First-principles data

Calculations on Sc3HfAu4 [R-3m] with DFT (r2SCAN) yield a CIELAB lightness L* of 65, a CIELAB a* (+ red, − green) of 11, a b* of 8 and a C* of 14.
Calculations on V11CrB8 [P2/m] with DFT (r2SCAN) yield a CIELAB lightness L* of 78, a CIELAB a* (+ red, − green) of 2, a b* of 0.00 and a C* of 2.
With DFT (r2SCAN), we obtain for Y2Pd3PtGe4 [P-4m2] a CIELAB lightness L* of 76, a CIELAB a* (+ red, − green) of 10, a b* of 10 and a C* of 14.
Calculations on Au2SnTe3 [Imm2] with r2SCAN+rVV10 yield a CIELAB lightness L* of 65, a CIELAB a* (+ red, − green) of 0.00, a b* of -3 and a C* of 3.
Calculations on Re3Pd [P63/mmc] with DFT (r2SCAN) yield a CIELAB lightness L* of 82, a CIELAB a* (+ red, − green) of -3, a b* of 0.00 and a C* of 3.
Calculations on Y3BC3 [P4/mmm] with DFT (r2SCAN) yield a CIELAB lightness L* of 60, a CIELAB a* (+ red, − green) of 3, a b* of -2 and a C* of 4.
With DFT (r2SCAN), we obtain for TiMo3B4 [Amm2] a CIELAB lightness L* of 78, a CIELAB a* (+ red, − green) of 0.00, a b* of 5 and a C* of 5.
Calculations on CaMg4Zn2 [R-3m] with DFT (r2SCAN) yield a CIELAB lightness L* of 89, a CIELAB a* (+ red, − green) of 0.00, a b* of 3 and a C* of 3.
With DFT (r2SCAN), we obtain for Hf4BiAsP2 [P-6m2] a CIELAB lightness L* of 74, a CIELAB a* (+ red, − green) of -1, a b* of 0.00 and a C* of 1.
With DFT (r2SCAN), we obtain for Y6Rh5Cu [Cmmm] a CIELAB lightness L* of 73, a CIELAB a* (+ red, − green) of 7, a b* of 11 and a C* of 14.
Calculations on AgAu8Ge2 [C2/m] with DFT (r2SCAN) yield a CIELAB lightness L* of 86, a CIELAB a* (+ red, − green) of 0.00, a b* of 7 and a C* of 7.
Calculations on MgAg5Au6 [Cmmm] with DFT (r2SCAN) yield a CIELAB lightness L* of 91, a CIELAB a* (+ red, − green) of 1, a b* of 20 and a C* of 20.
Calculations on Ta2Nb5Au [I4/mmm] with DFT (r2SCAN) yield a CIELAB lightness L* of 84, a CIELAB a* (+ red, − green) of 2, a b* of 9 and a C* of 9.
With DFT (r2SCAN), we obtain for ScNiCu2 [I-4m2] a CIELAB lightness L* of 79, a CIELAB a* (+ red, − green) of 2, a b* of 1 and a C* of 2.
Calculations on Y2Cu3Zn [Fmmm] with DFT (r2SCAN) yield a CIELAB lightness L* of 89, a CIELAB a* (+ red, − green) of -4, a b* of 25 and a C* of 26.
With DFT (r2SCAN), we obtain for KNa3Zn2Ge2 [Pm] a CIELAB lightness L* of 75, a CIELAB a* (+ red, − green) of -3, a b* of -1 and a C* of 3.